Computed values

Q: What does LAK give for Nb in Im-3m?
A: The unit cell volume (2 atoms) is 38.61 Å³ and the volume per atom is 19.31 Å³.